Formula, Space group, Method, Result
B27 titanium monosilicide, -, MACE-MPA-0 (machine-learned potential), unit cell volume 117.8 Å³; number of atoms in the cell 8
monoclinic Sn3Se2Te, "P21/m, no. 11", MACE-MPA-0 (machine-learned potential), unit cell volume (12 atoms) 351.1 Å³
orthorhombic Ba2CuS3, "Immm, no. 71", HSE12, volume of the unit cell (12 atoms) 321.6 Å³
orthorhombic MgB4 (magnesium tetraboride), "Pnma, no. 62", r2SCAN+D4, volume of the conventional unit cell 176.0 Å³; number of formula units Z 4
monoclinic Cd4S2SeTe, "Cm, no. 8", PET-OMat-S (machine-learned potential), cell volume (16 atoms) 471.6 Å³; volume per atom 29.47 Å³
CdHgZn2S4, P1, Stillinger-Weber (force field), unit cell volume 356.3 Å³; number of formula units Z 2; volume per atom 22.27 Å³
monoclinic NiCu5, "C2/m, no. 12", GGA-PBEsol, cell volume (12 atoms) 134.7 Å³; volume per atom 11.22 Å³
monoclinic LaHO2, "P21/m, no. 11", PET-MAD-S 1.6 (machine-learned potential), volume of the conventional unit cell (8 atoms) 107.0 Å³; volume per atom 13.37 Å³
Pm8Al3N6, P2/m, r²SCAN, unit-cell volume 317.4 Å³; number of atoms in the cell 17
rhombohedral Lu6MoO12, -, r²SCAN, unit-cell volume (hexagonal axes) 725.6 Å³; number of formula units Z 3
orthorhombic iron tetraboride, -, GGA-PBEsol, cell volume V (Z = 2) 70.25 Å³
orthorhombic VWIrRh5, "Amm2, no. 38", PET-OMAD-S (machine-learned potential), volume of the conventional unit cell (Z = 2) 217.5 Å³
rhombohedral ordered Zr0.5Ti0.5O2, "R-3m, no. 166", MACE-MPA-0 (machine-learned potential), unit cell volume (hexagonal axes) 187.8 Å³; number of atoms in the cell 18; volume per atom 10.43 Å³
orthorhombic Na2CaCuF7, "Cmmm, no. 65", r²SCAN, unit-cell volume 280.7 Å³; number of formula units Z 2; volume per atom 12.76 Å³
trigonal BeAl2C2, "P3m1, no. 156", r²SCAN, conventional cell volume 45.90 Å³; number of formula units Z 1
SrGdFe4O7, P21, PBE+U, unit cell volume 367.9 Å³; number of atoms in the cell 26
orthorhombic Rb4Au4SeS3, "Imm2, no. 44", PET-OMAD-S (machine-learned potential), unit-cell volume 720.8 Å³; number of formula units Z 2
cubic Cu3TaSe4 (copper tantalum selenide), "P-43m, no. 215", r²SCAN, cell volume 183.3 Å³; number of atoms in the cell 8
LaCu2Sn3, P6/mmm, HSE, conventional cell volume 137.3 Å³; number of atoms in the cell 6
Ag2GeMo2S3, Pm, r2SCAN+rVV10, cell volume (8 atoms) 144.1 Å³; volume per atom 18.01 Å³
monoclinic KBiHf2O6, "C2/m, no. 12", r2SCAN+D3(BJ), volume of the unit cell (Z = 2) 358.6 Å³
rhombohedral Cs4SrSn3Se9, "R3, no. 146", r²SCAN, "unit cell volume (hexagonal axes, Z = 3) 1852 Å³"
tetragonal SnO2 (tin(IV) oxide), "I-42d, no. 122", PET-OMAD-S (machine-learned potential), volume of the conventional unit cell (12 atoms) 260.9 Å³; volume per atom 21.74 Å³
tetragonal Cs2PbH4, "I4/mmm, no. 139", PET-MAD-S 1.6+D3(BJ) (machine-learned potential), unit-cell volume 318.5 Å³; number of formula units Z 2